Calculated properties

O5Sc2Sr2 [P4/mmm, no. 123]; DFT-r2SCAN; elastic constant (C11) 181 GPa; elastic constant (C12) 171 GPa; elastic constant (C13) 66.0 GPa; elastic constant (C33) 169 GPa; elastic constant (C44) 47.3 GPa; elastic constant (C66) 107 GPa
AsIrS [Pca21, no. 29]; DFT-r2SCAN; electrons per atom (filled shells, S 3p) 4.4; band centre from the valence band top (filled shells, S 3p) -4.18 eV